First-principles data

Crystal & Symmetry & Case & Theory & Result \\
\hline
N$_5$Sc$_4$Ti & No. 87 & spin-orbit: if heavy & r²SCAN with the coupling to phonons & electronic heat capacity coefficient calculated with r2SCAN, after any correction for spin-orbit interaction 5.35 mJ/(mol K²) \\
Al$_3$B$_8$Li & No. 191 & spin-orbit: if heavy & r²SCAN with the coupling to phonons & electronic heat capacity coefficient calculated with r2SCAN, after any correction for spin-orbit interaction 4.63 mJ/(mol K²) \\
COZr$_2$ & No. 166 & spin-orbit: if heavy & r²SCAN with the coupling to phonons & electronic heat capacity coefficient calculated with r2SCAN, after any correction for spin-orbit interaction 3.59 mJ/(mol K²) \\
CNNbZr & No. 123 & spin-orbit: if heavy & r²SCAN with the coupling to phonons & electronic heat capacity coefficient calculated with r2SCAN, after any correction for spin-orbit interaction 5.38 mJ/(mol K²) \\
Nb$_3$Sn$_2$Ta$_3$ & No. 38 & - & Eliashberg theory (on r²SCAN's linear response, with PBEsol's spin-orbit correction) & electronic heat capacity coefficient calculated with r2SCAN, after any correction for spin-orbit interaction 22.97 mJ/(mol K²); anisotropic Eliashberg T$_c$ (r2SCAN, with any spin-orbit correction) 2.8 K; electron-phonon coupling parameter λ$_{el}$-ph 0.62; T$_c$ from the isotropic Eliashberg equations using r2SCAN with any SOC correction applied 2.3 K; r2SCAN pairing gap variation over the Fermi surface, with spin-orbit correction if any 50 %; London magnetic penetration depth of the defect-free crystal (r2SCAN plus any SOC correction) 92 nm \\
PdPt2Sb2 & R-3m & - & Eliashberg theory (on r²SCAN's linear response, with PBEsol's spin-orbit correction) & electronic heat capacity coefficient calculated with r2SCAN, after any correction for spin-orbit interaction 6.49 mJ/(mol K²); anisotropic Eliashberg T$_c$ (r2SCAN, with any spin-orbit correction) 0.6 K; electron-phonon coupling parameter λ$_{el}$-ph 0.50; superconducting transition temperature from isotropic Eliashberg theory 0.6 K; London magnetic penetration depth of the defect-free crystal (r2SCAN plus any SOC correction) 38 nm; clean-limit coherence length (r2SCAN, with any SOC correction) 1430 nm \\
Au$_4$Ba$_8$Pd & No. 166 & - & Eliashberg theory (on r²SCAN's linear response, with PBEsol's spin-orbit correction) & electronic heat capacity coefficient calculated with r2SCAN, after any correction for spin-orbit interaction 22.86 mJ/(mol K²); anisotropic Eliashberg T$_c$ (r2SCAN, with any spin-orbit correction) 0.0 K; electron-phonon coupling parameter λ$_{el}$-ph 0.24; superconducting transition temperature from isotropic Eliashberg theory 0.0 K; r2SCAN λ⟨ω²⟩ with spin-orbit correction where applied 12 meV²; logarithmic average phonon frequency ω$_{log}$ in r2SCAN, including any spin-orbit correction 5.7 meV \\
N$_5$ScTi$_4$ & No. 87 & spin-orbit: if heavy & r²SCAN with the coupling to phonons & electronic heat capacity coefficient calculated with r2SCAN, after any correction for spin-orbit interaction 16.50 mJ/(mol K²) \\
LaNi2Al3 & P6/mmm & spin-orbit: if heavy & r²SCAN with the coupling to phonons & electronic heat capacity coefficient calculated with r2SCAN, after any correction for spin-orbit interaction 13.17 mJ/(mol K²) \\
CNaNb$_2$S$_2$ & No. 194 & spin-orbit: if heavy & r²SCAN with the coupling to phonons & electronic heat capacity coefficient calculated with r2SCAN, after any correction for spin-orbit interaction 4.95 mJ/(mol K²) \\
Cd$_5$IrY$_6$ & No. 71 & - & Eliashberg theory (on r²SCAN's linear response, with PBEsol's spin-orbit correction) & electronic heat capacity coefficient calculated with r2SCAN, after any correction for spin-orbit interaction 22.63 mJ/(mol K²); anisotropic Eliashberg T$_c$ (r2SCAN, with any spin-orbit correction) 0.1 K; electron-phonon coupling parameter λ$_{el}$-ph 0.38; superconducting transition temperature from isotropic Eliashberg theory 0.1 K; London penetration depth λ$_L$ in the clean limit 82 nm; clean-limit coherence length (r2SCAN, with any SOC correction) 3175 nm \\
CO$_2$Zr$_6$ & No. 162 & - & r²SCAN with the coupling to phonons & electronic heat capacity coefficient calculated with r2SCAN, after any correction for spin-orbit interaction 38.91 mJ/(mol K²) \\
NaS$_3$Sc$_2$ & No. 194 & - & r²SCAN with the coupling to phonons & electronic heat capacity coefficient calculated with r2SCAN, after any correction for spin-orbit interaction 5.38 mJ/(mol K²) \\